{"formula": "Ti8CN7", "sg": "Fm-3m, no. 225", "xc": "DFT (r2SCAN)", "lowest principal value of ρe-ph at 300 K from r2SCAN with any correction for spin-orbit interaction [μΩ-cm]": 20.89}